DFT results

PBEsol, with HSE06's band energies predicts that chalcopyrite lithium aluminum telluride has an acoustic phonon contribution to electron resistivity (to the nearest 5%) of 5 %, a momentum relaxation time τm of electrons of 39 fs, a mobility of electrons along the most favourable axis, calculated with full matrix elements of 180 cm² V⁻¹ s⁻¹, an n-type Seebeck coefficient magnitude predicted by that model for 10¹⁸ carriers/cm³ of 360 μV/K, a conduction-band density-of-states mass from the HSE06 band structure of 0.45 m₀ and an ab-plane electron mobility μe for tetragonal, trigonal or hexagonal symmetry of 180 cm² V⁻¹ s⁻¹.